Computed values

Calculations on CaNbRh2 in P4/mmm with r2SCAN yield a conventional cell volume (4 atoms) of 73.56 Å³. With r2SCAN, we obtain for Mg₂FeGa₃ in #63 a conventional cell volume (Z = 4) of 390.1 Å³. With SevenNet-l3i5 (machine-learned potential), we obtain for Cu₂ScN₂I in #119 a conventional cell volume of 174.8 Å³, a number of atoms in the cell of 12 and a volume per atom of 14.57 Å³. With rev-vdW-DF2, we obtain for SnGeO₄ in #164 a conventional cell volume of 74.70 Å³ and a number of atoms in the cell of 6. With r2SCAN, we obtain for BiSiAsO₅ in #4 a conventional cell volume of 267.7 Å³ and a number of atoms in the cell of 16. With HSE06, we obtain for MgSnF6 in R-3 a conventional cell volume (hexagonal axes) of 351.1 Å³ and a number of formula units Z of 3. Calculations on Cs₂TeSe₄ in #63 with r2SCAN yield a conventional cell volume (28 atoms) of 1025 Å³. Calculations on HfRuGe in #187 with r2SCAN yield a conventional cell volume of 49.54 Å³ and a number of formula units Z of 1.